Y5ScAg6 [Cmmm] by r²SCAN -> imaginary part of the dielectric constant due to interband transitions at 0.5 eV 64, imaginary part of the dielectric constant due to interband transitions at 0.75 eV 51, imaginary part of the dielectric constant due to interband transitions at 1 eV 19, imaginary part of the dielectric constant due to interband transitions at 1.25 eV 9.2, imaginary part of the dielectric constant due to interband transitions at 1.5 eV 7.1, imaginary part of the dielectric constant due to interband transitions at 2 eV 6.3
tetragonal ZnLuAsO(0 0 1) slab [#129] by r²SCAN -> surface energy 0.74 J m-2
YScO3(100) grown on Y2MoO6(010) by r2SCAN+rVV10 -> ideal work of separation 2.05 J m-2, closest atomic contact across the interface 2.02 Å, potential step due to the interface dipole -0.546 eV
monoclinic SrFe3P4O14 [#14] by r2SCAN+U shifted to the HSE06 gap -> n (E ∥ b, λ = 589 nm) 1.71, refractive index n for 589 nm light polarised nearly normal to the b–c plane 1.72, n (λ = 589 nm, E at 8° to c) 1.73
orthorhombic Cu2PtSc6 [#71] by r²SCAN -> total DOS at the Fermi energy calculated with SOC 0.86 per eV per atom, spin-orbit-corrected cohesive energy E_coh 4.55 eV/atom
monoclinic WMoZrO8 [#8], uniaxial ε_[010] = +1.5%, ε⊥ = 0 by HSE -> computed direct band gap 4.194 eV
triclinic Zr3Y4O12(2 -3 1) slab [#1], outermost layer 3 O, subsurface Y4Zr3O9 and, on the other side, outermost layer Y4Zr3O9, subsurface 3 O by r²SCAN -> average surface energy 1.37 J m-2, average tensile surface stress (τ11 + τ22)/2 1.1 N/m
orthorhombic GaZrFe2 [#51] by r²SCAN -> largest local spin moment inside an integration sphere 2.51 Bohr magnetons, energy change from the most favourable altermagnetic order to the most favourable competing order -277 meV per magnetic atom
tetragonal Eu4CeS5 [#139] by r²SCAN -> net magnetic moment μ 0.12 μ_B/atom
BaPtO3 [Cmcm] by HSE -> E_f -1.48 eV/atom
tetragonal TlPd5Sb [#123] by r²SCAN -> imaginary part of the dielectric constant due to interband transitions at 0.5 eV 24, imaginary part of the dielectric constant due to interband transitions at 0.75 eV 47, imaginary part of the dielectric constant due to interband transitions at 1 eV 84, imaginary part of the dielectric constant due to interband transitions at 1.25 eV 49, imaginary part of the dielectric constant due to interband transitions at 1.5 eV 40, imaginary part of the dielectric constant due to interband transitions at 2 eV 21
monoclinic TaZrSe4 [#12] by r2SCAN+rVV10 -> E_f -1.22 eV/atom
rhombohedral TiZnBi2O6 [#146] by r2SCAN+D4 -> net magnetic moment μ 0.00 μ_B/atom
CeO2(111) with a LiF(100) overlayer by r2SCAN+rVV10 with HSE06 band edges -> barrier height for holes going from the film to the substrate -2.47 eV, barrier height for electrons going from the substrate to the film 5.90 eV
dolomite-type SrSnB2O6 [#148] by r²SCAN -> shear modulus 52.7 GPa, modulus of elasticity in tension 138 GPa, Poisson's ratio σ 0.31, D_calc 4.51 g/cm3, bulk modulus (K) 110 GPa, universal anisotropy index A^U 1.7
tetragonal GaNi4La2Ge3 [#115] by r²SCAN -> average Bader volume of La 20.5 Å³, average Bader volume of Ni 14.9 Å³, average Bader volume of Ga 15.7 Å³, average Bader volume of Ge 18.3 Å³